Sm2O2(CN2) (space group P-3m1) | r2SCAN shifted to the HSE06 gap | long-wavelength refractive index 1.96 | ε∞ 3.85 | refractive index n (λ = 589 nm) 2.00 | long-wavelength birefringence 0.306 | 589 nm birefringence 0.335 | νd 36
RbGaAs (space group C2/m) | r2SCAN+rVV10 | calculated band gap 0.55 eV
monoclinic Ti₃Mn₅Al intermetallic (space group C2/m, no. 12) | r²SCAN | ρ 5.71 g/cm3 | cohesive energy 3.92 eV per atom | density of states at the Fermi energy 0.77 per eV per atom
rhombohedral Sr₂AsCl (space group R3̄m, no. 166) | vdW-DF2 | heat of formation -1.88 eV per atom
monoclinic MgB₁₂C₂ (space group C2/c, no. 15) | r²SCAN | elastic stiffness constant C46 -9.6 GPa
monoclinic Cu₂As₂Se₅ (space group C2/m, no. 12), at 300 K | r2SCAN+rVV10 | frequency ω at which the normalized cumulative κL of 100 nm grains reaches 50% 40 cm-1 | frequency ω at which the normalized cumulative κL of 100 nm grains reaches 90% 114 cm-1
BiMg2CrO6 (space group Cmcm) | r2SCAN+U | first-neighbor distance r(Cr–O) 1.67 Å | first-neighbor distance r(Mg–O) 1.97 Å | first-neighbor distance r(Bi–O) 2.22 Å
tetragonal potassium lithium scandium chloride K₂LiScCl₆ (100) surface (space group I4/m, no. 87), 3.4 Å film | HISS | surface ionization potential (IP) 7.91 eV